Simulation summary

formula, symmetry, theory, cell volume V [Å³], number of formula units Z
Au2 P2 Se3 Te1, P1, BEEF-vdW, 215.6, 1